Calculated properties

Compound; Symmetry; System; Functional; Remark; Result; expt.
ordered Cs2.5K0.5P; P-6m2; -; WC; -; calculated band gap 0.0 eV; -
CeNiBiH2; P63/mmc; -; r2SCAN meta-GGA; -; volume 15 Å³/atom; -
Sc4Se3S2; C2/m; -; r2SCAN meta-GGA; -; "elastic constant (C11) 107 GPa; elastic constant (C12) 46.7 GPa; elastic constant (C13) 33.8 GPa; elastic constant (C22) 137 GPa; elastic constant (C23) 28.8 GPa; elastic constant (C33) 138 GPa"; -
IO3; P-1; -; r²SCAN+rVV10; -; bulk modulus 49 GPa; -
Rh3In2S2; R-3m; neutral Rh vacancy, Rh-rich; r2SCAN meta-GGA; -; "unrelaxed formation energy 2.00 eV; change of net moment 0.0 μB"; -
LiZrRhPb; F-43m; (110) slab, 13.7 Å film; rMS-RPBEl; doubtful: it includes the strain energy of another functional's geometry; surface energy 1.4 J/m2; -
Ga4PAs2Sb; Amm2; neutral Sb vacancy, 32-atom cell; r2SCAN meta-GGA; doubtful: the result may have an error that comes from the set-up or the analysis; largest spin moment on one atom 0.097 μB; -
InGaAs (93.75% In)/Al0.3125Ga0.6875As0.375Sb0.625 (substrate: In0.875Al0.125As(001)); -; -; HSE06 + SOC; -; "hole barrier from the first layer into the second -0.297 eV; calculated first layer's gap 0.322 eV"; -
film of cubic HfO2(110) on MgGeN2(010); -; -; r²SCAN+rVV10; -; "work of separation 1.86 J/m²; shortest distance across 1.77 Å; interface dipole -1.10 eV"; -
TiPtGe(110) grown on Y3Al5O12(110); -; -; r²SCAN+rVV10 with HSE06 band edges; -; "valence offset (film less substrate) 3.81 eV; conduction offset (film less substrate) -0.937 eV"; -
Sc5Zr; Amm2; -; r2SCAN meta-GGA; -; "electrons per atom (filled shells, Sc 3d) 1.8; band centre from the Fermi level (filled shells, Sc 3d) -0.92 eV; electrons per atom (filled shells, Zr 4d) 3.3; band centre from the Fermi level (filled shells, Zr 4d) -1.00 eV"; -
YPt3O6; Cmmm; -; r2SCAN meta-GGA; -; "reflectance (450 nm) 32 %; reflectance (550 nm) 31 %; reflectance (633 nm) 34 %; reflectance (650 nm) 33 %"; -
Cd31SnSe24S8; Cm; (100) slab; r2SCAN meta-GGA; -; surface energy 0.3 J/m2; -
TaIrCu4; F-43m; -; r2SCAN meta-GGA; -; calculated band gap with spin-orbit coupling 0.00 eV; -
amorphous Sn67Si25W8 oxide; -; -; r²SCAN+rVV10; "a learned potential made the glass; this method failed its lab check; its conductivities tend to be low"; "Allen-Feldman thermal conductivity at 300 K 0.633 W/(m K); thermal diffusivity at 300 K 0.285 mm²/s"; -
SrAg2SiSe2S2; C2; -; r2SCAN meta-GGA; -; "elastic constant (C44) 17.3 GPa; elastic constant (C55) 10.1 GPa; elastic constant (C66) 20.2 GPa; elastic constant (C15) 0.3 GPa; elastic constant (C25) -2.4 GPa; elastic constant (C35) 2.5 GPa"; -
Rb2In7Bi; P-4m2; -; r2SCAN meta-GGA; -; "interband ε2 (3 eV) 14; interband ε2 (5 eV) 3.5"; -
Na5Hg2; C2/c; -; r2SCAN meta-GGA; -; "density 4.13 g/cm³; energy above competing phases 12 meV/atom; cohesive energy 1.06 eV/atom; states at Fermi level 0.38 per eV per atom"; -
RuB4; Pmmn; -; phonons alone in r²SCAN, at 300 K; -; "mean free path of electrons at 300 K in r2SCAN, with any correction for spin-orbit coupling 22.4 nm; phonon-limited resistivity at 300 K 24.26 μΩ cm"; -
CsRbNaAlH6; F-43m; +1% biaxial strain in the (001) plane; DFT (PBEsol); -; "lowest optical phonon at the zone centre (negative if imaginary) 82.94 cm⁻¹; mean electronic relative permittivity 3.696; long-wavelength refractive index (mean over directions) 1.923; birefringence (extraordinary less ordinary index) -0.006"; -
C4H6BCrF5N2; C2/c; -; HSE06 hybrid DFT; -; "electronic permittivity 2.20; refractive index 1.48; birefringence 0.171; reflectance below the gap 0.038; electronic polarisability 13.9 Å³ per formula unit"; -
Sr2AgO2Cl; R-3m; -; r2SCAN meta-GGA; -; "density 4.358 g/cm³; mean distance to the nearest neighbour 2.341 Å; lattice constant a 3.988 Å; lattice constant c 29.09 Å; mean distance from the Cl site to its 6 nearest neighbours 3.140 Å"; -
NaMg4PAs2; P4/mmm; -; DFT (PBEsol); -; formation energy -0.5 eV/atom; -
PbN3Cl; P2_1/m; +0.8% uniaxial strain along [001]; HSE06 hybrid DFT; -; calculated band gap 3.8 eV; -
LiEu2Fe2N3; C2/c; -; r2SCAN meta-GGA; -; "mean Bader charge (Li) 0.84 e; mean Bader charge (Eu) 1.44 e; mean Bader charge (Fe) 0.57 e; mean Bader charge (N) -1.62 e"; -
KCoF4; Cmcm; -; r²SCAN+U; -; "nearest neighbours (Co–F) 1.83 Å; nearest neighbours (K–F) 2.64 Å"; -
PbIBr; Pnma; point defect Tl_Pb; r²SCAN+rVV10 with HSE06 band edges; -; "unpaired electrons (charge +1) 0.00; unpaired electrons (charge 0) 1; unpaired electrons (charge -1) 0.00"; -
CsCdBr3; P63/mmc; Cs vacancy; r²SCAN+rVV10 with HSE06 band edges; further charges may be stable; "transition level above valence band (0/-1) 0.84 eV; transition level below conduction band (0/-1) 3.28 eV"; -
LaYbS3; Cmcm; -; r²SCAN+rVV10; -; "density 5.74 g/cm³; energy above competing phases 52 meV/atom; cohesive energy 5.46 eV/atom; states at Fermi level 0.13 per eV per atom"; LaYbS3 (α, YScS3 type, Pna21): density 5.57 g/cm³ (single crystal, X-ray)
BaLa2FeO6; R-3; -; DFT (PBEsol); -; formation energy -2.6 eV/atom; -
Pd5GaP; P4/mmm; -; r²SCAN+rVV10; -; volume 15 Å³/atom; -
Zr2AtCl5; Amm2; -; HSE06 hybrid DFT; -; "calculated least direct gap 0.91 eV; calculated band gap with spin-orbit coupling 0.82 eV; calculated least direct gap with spin-orbit coupling 0.89 eV"; -